formula	symmetry	functional	unit cell volume [Å³]	number of formula units Z	volume per atom [Å³]
Pt6SiGe	I-42m	MACE-MPA-0 (machine-learned potential)	244.0	2	15.25